First-principles data

- BaNiSn3 (#31): r²SCAN small-sphere absorption in water over the 400–700 nm range 17 μm²/μm³, small-sphere absorption in water over the 700–1350 nm range 4.0 μm²/μm³
- Sc2ZnB6 (#55): r²SCAN small-sphere absorption in water over the 400–700 nm range 17 μm²/μm³, small-sphere absorption in water over the 700–1350 nm range 6.6 μm²/μm³
- LaMg2Ru (#63): r²SCAN small-sphere absorption in water over the 400–700 nm range 22 μm²/μm³, small-sphere absorption in water over the 700–1350 nm range 5.8 μm²/μm³
- Sc2RhPtIn4 (#38): r²SCAN small-sphere absorption in water over the 400–700 nm range 15 μm²/μm³, small-sphere absorption in water over the 700–1350 nm range 5.5 μm²/μm³
- La5CTe4 (#79): r²SCAN+rVV10 small-sphere absorption in water over the 400–700 nm range 9.4 μm²/μm³, small-sphere absorption in water over the 700–1350 nm range 16 μm²/μm³
- Hf6SnC (#148): r²SCAN small-sphere absorption in water over the 400–700 nm range 13 μm²/μm³, small-sphere absorption in water over the 700–1350 nm range 5.1 μm²/μm³
- Sr3Zn8Ga3 (#12): r²SCAN small-sphere absorption in water over the 400–700 nm range 14 μm²/μm³, small-sphere absorption in water over the 700–1350 nm range 3.8 μm²/μm³
- ScAuGa (#187): r²SCAN small-sphere absorption in water over the 400–700 nm range 16 μm²/μm³, small-sphere absorption in water over the 700–1350 nm range 5.1 μm²/μm³
- LiMnTeO6 (#149): r²SCAN small-sphere absorption in water over the 400–700 nm range 2.1 μm²/μm³, small-sphere absorption in water over the 700–1350 nm range 9.2 μm²/μm³
- LaAu8Zn4 (I4/mmm): r²SCAN small-sphere absorption in water over the 400–700 nm range 24 μm²/μm³, small-sphere absorption in water over the 700–1350 nm range 2.8 μm²/μm³
- NbBeBi (#63): r²SCAN+rVV10 small-sphere absorption in water over the 400–700 nm range 11 μm²/μm³, small-sphere absorption in water over the 700–1350 nm range 5.5 μm²/μm³
- Co2P (Pnma): r²SCAN small-sphere absorption in water over the 400–700 nm range 12 μm²/μm³, small-sphere absorption in water over the 700–1350 nm range 3.9 μm²/μm³